According to r2SCANh, N16RuTi7Zn8 (P1, triclinic) has a unit-cell volume (32 atoms) of 382.4 Å³.

At the r²SCAN level, IrPdRu (P3m1, trigonal) shows a unit-cell volume (Z = 2) of 85.08 Å³.

According to r²SCAN, vanadium dioxyfluoride (Cc, monoclinic) has a unit-cell volume (Z = 4) of 196.8 Å³.

At the LDA level, GaKSe2 (I-42d, tetragonal) shows a unit-cell volume of 429.6 Å³ and a number of atoms in the cell of 16.

According to HSEsol, Pt3Rb2S4 (Fmmm, orthorhombic) has a unit-cell volume of 891.4 Å³ and a number of atoms in the cell of 36.

According to r²SCAN, GePt2Si5Sr2 (Amm2, orthorhombic) has a unit-cell volume of 377.2 Å³ and a number of atoms in the cell of 20.

According to r2SCAN+D3(BJ), AsCd2O6Y (R3, rhombohedral) has a unit-cell volume (hexagonal axes) of 359.1 Å³ and a number of atoms in the cell of 30.

At the PET-MAD-S 1.6 (machine-learned potential) level, TiW (Cmmm, orthorhombic) shows a unit-cell volume of 64.51 Å³ and a number of formula units Z of 2.